With PET-OMAD-S (machine-learned potential), we obtain for Mo3Rh (Pm-3n) a lowest zone-centre optic mode frequency (negative when imaginary) of 103.9 cm⁻¹, an orientation-averaged linear thermal expansion coefficient αL(300 K) of 7.743 10⁻⁶/K, a Gruneisen gamma at 300 K of 2.310, a Cp (300 K) of 96.16 J/(mol K) and an entropy at 298.15 K of 135.72 J/(mol K).